cubic Cs3(BH4)(B12H12) (#195) | r²SCAN | ⟨ε∞⟩: 2.37